Computed values

WC run on β-Ti3Au finished: volume of the conventional unit cell = 128.9 Å³, number of atoms in the cell = 8
r2SCAN run on Y2Fe2Si2C (space group C2/m) finished: unit-cell volume (14 atoms) = 219.7 Å³, volume per atom = 15.69 Å³
PBE+D3(BJ) run on Al8Se7S (space group P3m1) finished: volume of the unit cell = 385.4 Å³, number of formula units Z = 1, volume per atom = 24.09 Å³
r2SCAN run on MnCo2Ni8 (space group C2/m) finished: volume of the conventional unit cell = 237.8 Å³, number of formula units Z = 2
PET-OMAD-S (machine-learned potential) run on NiTaNb2W4 (space group C2/m) finished: unit cell volume = 252.8 Å³, number of atoms in the cell = 16, volume per atom = 15.80 Å³
r2SCAN run on Ag3BeTe4 (space group I-42m) finished: unit-cell volume (16 atoms) = 457.4 Å³
SevenNet-0 (machine-learned potential) run on Fe8N (space group I4/mmm) (remark: doubtful: it relaxed to a cell whose proportions differ from the given one's by over 8%) finished: conventional cell volume (Z = 2) = 199.8 Å³
r2SCAN+U run on Bi2MoSbO8 (space group Cmmm) finished: cell volume V (Z = 2) = 338.2 Å³, volume per atom = 14.09 Å³
MACE-MPA-0 (machine-learned potential) run on Tl4RuO4 (space group C2/m) (remark: doubtful: it relaxed to a cell whose proportions differ from the given one's by over 8%) finished: unit cell volume (18 atoms) = 414.8 Å³
Stillinger-Weber (force field) run on ordered Hg0.5Zn0.5Se (space group P3m1) finished: volume of the conventional unit cell (4 atoms) = 101.1 Å³
r2SCAN run on CoNiZn2 (space group I4/mmm) finished: volume of the conventional unit cell (8 atoms) = 91.48 Å³
rev-vdW-DF2 run on YCuP2Te6 (space group P-31c) finished: unit cell volume (20 atoms) = 600.5 Å³